| Formula | Space group | Method | Unit cell volume (16 atoms) [Å³] | Volume per atom [Å³] |
|---|---|---|---|---|
| Pd2LaP | Cmmm, #65 | MACE-MPA-0 (machine-learned potential) | 316.9 | 19.81 |